rhombohedral Cu3Al2Te6 (R3) by r2SCAN meta-GGA -> cell volume (hexagonal axes, Z = 3) 930.2 Å³
orthorhombic Rb2AgF4 (Cmce) by r2SCAN meta-GGA -> cell volume 539.0 Å³, number of formula units Z 4
orthorhombic HfMoSi (Pnma) by r2SCAN meta-GGA -> unit cell volume (12 atoms) 197.2 Å³
orthorhombic BiInO3 (Pnma) by r2SCAN meta-GGA -> volume of the unit cell (Z = 4) 290.6 Å³
Rh2PtIn (P4/mmm) by r2SCAN meta-GGA -> volume of the conventional unit cell (Z = 1) 61.79 Å³
InGa5Al2P8 (Cm) by DFT (PBEsol) -> volume of the conventional unit cell 665.5 Å³, number of formula units Z 2
NbAuSn2 (P1) by r2SCAN meta-GGA -> unit cell volume 1851 Å³, number of formula units Z 20, volume per atom 23.14 Å³
Tb2Mo3Si4 (P21/c) by PET-OMat-S (machine-learned potential) -> unit cell volume 305.0 Å³, number of formula units Z 2
tetragonal Zr3Cu2 (I4/mmm) by PET-OMat-S (machine-learned potential) -> unit cell volume 185.8 Å³, number of formula units Z 2, volume per atom 18.58 Å³
Rh2O3(II)-type Al2O3 by DFT (PBEsol) -> unit cell volume 167.4 Å³, number of atoms in the cell 20
monoclinic YAlSe3 (Pm) by rev-vdW-DF2 -> cell volume (10 atoms) 277.2 Å³, volume per atom 27.72 Å³
orthorhombic AuAgCu2 (Pmmm) by EAM (force field) -> cell volume V (Z = 1) 58.73 Å³
cubic BiGaO3 by DFT (PBEsol) -> cell volume V 57.18 Å³, number of formula units Z 1
rhombohedral Ga7As6Sb (R3m) by PET-OMat-S (machine-learned potential) -> unit-cell volume (hexagonal axes, 42 atoms) 1037 Å³, volume per atom 24.69 Å³
orthorhombic Ir3CuZn4 (Cmcm) by r2SCAN meta-GGA -> volume of the unit cell (Z = 4) 428.6 Å³
tetragonal NaLi2Np2O7 (I4/mmm) by r2SCAN meta-GGA -> cell volume V 318.0 Å³, number of atoms in the cell 24